First-principles data

## tetragonal ordered ZrCuGe$_{0.5}$Si$_{0.5}$Sb (space group #115)
PET-OMat-S (machine-learned potential) results
minimum optical phonon frequency ω$_{min}$ at the Γ point (imaginary modes negative): 66.73 cm⁻¹

## chalcopyrite lithium indium ditelluride
DFT (r2SCAN) results
minimum optical phonon frequency ω$_{min}$ at the Γ point (imaginary modes negative): 45.92 cm⁻¹
⟨ε$_∞$⟩: 6.387
direction-averaged n(0): 2.527

## hexagonal Ni$_2$Y$_2$Te (space group #187), (0001) biaxial strain, ε = +2%
hybrid DFT (HSE06) results
minimum optical phonon frequency ω$_{min}$ at the Γ point (imaginary modes negative): 70.95 cm⁻¹

## tetragonal Pd$_2$Pt$_3$Rh (space group #123)
MACE-MPA-0 (machine-learned potential) results
minimum optical phonon frequency ω$_{min}$ at the Γ point (imaginary modes negative): 58.75 cm⁻¹

## orthorhombic ordered KVBr$_{2.5}$Cl$_{0.5}$ (space group #38)
PET-OMat-S (machine-learned potential) results
remark: not the ground state
minimum optical phonon frequency ω$_{min}$ at the Γ point (imaginary modes negative): -33.93 cm⁻¹

## Ag3AsO4 (space group R3c)
DFT-PBEsol results
minimum optical phonon frequency ω$_{min}$ at the Γ point (imaginary modes negative): 36.16 cm⁻¹

## SrCa2O3 (space group P-3m1), at 6 GPa
DFT-PBEsol results
minimum optical phonon frequency ω$_{min}$ at the Γ point (imaginary modes negative): 130.4 cm⁻¹
⟨ε$_∞$⟩: 3.918
direction-averaged n(0): 1.980
birefringence n$_∥$ − n$_⊥$ relative to the optic axis: 0.003

## Mg2Al2Se3Te2 (space group P-3m1)
rVV10 results
minimum optical phonon frequency ω$_{min}$ at the Γ point (imaginary modes negative): 29.60 cm⁻¹